DFT results

[MACE-MPA-0 (machine-learned potential)] GaInPSb in R3m: volume of the conventional unit cell (hexagonal axes) = 336.0 Å³, number of formula units Z = 3, volume per atom = 28.00 Å³
[DFT-PBEsol] CPb₆Si₃ in R3m: volume of the conventional unit cell (hexagonal axes, Z = 3) = 881.6 Å³
[PET-OMat-S (machine-learned potential)] zircon LuO₄V: unit cell volume = 313.3 Å³, number of formula units Z = 4
[DFT-r2SCAN] Au₄Pt in R-3m: cell volume V (hexagonal axes) = 255.3 Å³, number of atoms in the cell = 15